DFT results

BiKO2 (#15); r²SCAN+rVV10; unit cell volume (16 atoms): 294.7 Å³; volume per atom: 18.42 Å³
WTiHfC (#187); r²SCAN; cell volume V (8 atoms): 120.9 Å³
SnPbSeS (#26); r²SCAN+rVV10; unit cell volume: 211.7 Å³; number of atoms in the cell: 8
CdMgSeTe (#160); HSE; unit cell volume (hexagonal axes): 369.8 Å³; number of atoms in the cell: 12
In2GaAlO6 (R3); MACE-MPA-0 (machine-learned potential); cell volume V (hexagonal axes): 329.8 Å³; number of atoms in the cell: 30; volume per atom: 10.99 Å³
VHf6As2 (#189); GGA-PBEsol; cell volume: 168.4 Å³; number of atoms in the cell: 9
MgScTiP3O12 (#161); r²SCAN+U; unit cell volume (hexagonal axes): 1337 Å³; number of atoms in the cell: 108; volume per atom: 12.38 Å³
Pt2GdB2C (#139); r²SCAN; cell volume: 155.3 Å³; number of formula units Z: 2; volume per atom: 12.94 Å³
Ag2CuAsTe4 (I-4); GGA-PBEsol; volume of the unit cell: 460.4 Å³; number of formula units Z: 2
Bi2Ca (#63); rev-vdW-DF2; unit cell volume (Z = 4): 367.7 Å³
CrHf2Ge2 (#127); r²SCAN; unit cell volume (10 atoms): 173.7 Å³
rock-salt ZrN; revTPSS; unit cell volume (8 atoms): 96.22 Å³
PtYGe (#62); DFT-LDA; volume of the unit cell: 221.5 Å³; number of atoms in the cell: 12
Au4Nb3TaLa2 (#21); HSEsol+SOC; volume of the conventional unit cell: 422.4 Å³; number of formula units Z: 2
TiSc2SrO6 (#155); rigid-ion Morse (force field); cell volume (hexagonal axes, 30 atoms): 383.2 Å³
rock-salt MgS (Fm-3m); rev-vdW-DF2; unit cell volume (8 atoms): 140.4 Å³; volume per atom: 17.55 Å³
Ge2SiO7B (#3); r²SCAN+rVV10; unit cell volume (Z = 2): 330.4 Å³
Zn5S3Te2 (#5); GGA-PBEsol; unit cell volume: 446.8 Å³; number of formula units Z: 2
Zr4GaSnC2 (P-6m2); GGA-PBEsol; unit cell volume: 136.7 Å³; number of formula units Z: 1; volume per atom: 17.09 Å³
Zn2V6C (#139); r²SCAN; cell volume: 227.4 Å³; number of atoms in the cell: 18; volume per atom: 12.63 Å³
Be2Ge2PBi3 (C2); PET-OMat-S (machine-learned potential); unit cell volume (Z = 2): 412.4 Å³; volume per atom: 25.77 Å³
Li3SbO4 (#13); HSE; cell volume (Z = 2): 150.8 Å³
ScNaSe2 (#65); r²SCAN; unit-cell volume (Z = 8): 727.0 Å³
ZnGe5AsF (#74); r²SCAN; conventional cell volume (32 atoms): 675.5 Å³